First-principles data

At the r2SCAN level, Ag3Pd (I4/mmm, tetragonal) shows a volume of the unit cell (Z = 2) of 132.7 Å³.